Simulation summary

When cubic Eu1 Na10 Sn12 [I4̄3m] is calculated with PBE+U (remark: other calculations of this phase find no net moment), the magnetic moment is 6.99 μB/formula unit.
When triclinic Ba7 O32 Sr8 Y1 [P1] is calculated with r²SCAN (remark: the magnetic order is undecided), the total magnetization per formula unit is 1.00 Bohr magnetons.
We ran r²SCAN on rhombohedral O3 Pt1 Zn1 [R3̄] and found that its total spin moment is 0.00 μB/formula unit.
We ran r²SCAN on Y3GaTe2 [I4/mmm] and found that its magnetic moment is 0.00 μB per formula unit.
We ran r2SCAN+rVV10 on cotunnite-type EuCl₂ and found that its net magnetic moment is 7.00 μB/formula unit.
When monoclinic Br2 Cr1 [C2/m] is calculated with optB86b-vdW, the magnetic moment per formula unit is 0.00 μB.
When rhombohedral Er4 O9 Sr3 [R3] is calculated with r²SCAN (remark: 4f moments left out), the magnetic moment per formula unit is 0.00 μB.
When foordite (SnNb₂O₆) is calculated with r²SCAN, the total magnetic moment per formula unit is 0.00 μB.
We ran r²SCAN on zinc-blende GaAs [F-43m] and found that its net magnetisation is 0.00 μB per formula unit.
When monoclinic Cu1 Li1 O2 Sr1 [Cm] is calculated with r²SCAN, the total spin moment per formula unit is 0.00 μB.
When LuRu3BeB [P-6m2] is calculated with r²SCAN, the net magnetic moment is 0.60 μB per formula unit.
We ran r2SCAN+rVV10 on tetragonal F2 Ne1 O1 V1 [P4mm] and found that its total magnetic moment is 0.00 μB per formula unit.
When tetragonal Ca1 Co1 Ge2 Pd1 [I4̄m2] is calculated with PBEsol (remark: other calculations of this phase find no net moment), the total magnetic moment per formula unit is 0.69 μB.
We ran r²SCAN on trigonal Cu1 Li3 S2 [P3m1] and found that its magnetic moment is 0.00 μB/formula unit.
When LiMnPO4 [Fdd2] is calculated with PBE (remark: not the ground state), the total magnetic moment is 5.00 μB per formula unit.
We ran r²SCAN on monoclinic Ca1 Mg1 Nb1 O6 Sm1 [Pc] (remark: 4f moments left out) and found that its net magnetic moment is 0.00 μB/formula unit.
When Ca3Co4Ga4 [I-43m] is calculated with r²SCAN, the total spin moment is 0.00 μB/formula unit.
We ran PBEsol on tetragonal Co4 Ni4 Pt5 [I4/m] and found that its magnetic moment per formula unit is 11.76 μB.
We ran r2SCAN+rVV10 on Rb7Li5Cd3Mn2Fe2Se14 [F222] and found that its total magnetization per formula unit is 0.00 Bohr magnetons.
When Al2Ge3O9 [Cm] is calculated with HSE06, the total magnetic moment is 0.00 μB/formula unit.
When CdIn2SnP4 [I-42m] is calculated with r²SCAN, the net moment is 0.00 μB/formula unit.
We ran r2SCAN+rVV10 on monoclinic Pb1 Rb2 Sb4 Te8 [P2/m] and found that its net moment is 0.00 μB/formula unit.
When rock-salt CrN [Fm-3m] is calculated with BLYP (remark: not the ground state), the total magnetic moment per formula unit is 2.6 μB.
We ran r2SCAN+rVV10 on Ca7Bi2S10 [R-3m] and found that its total spin moment is 0.00 μB/formula unit.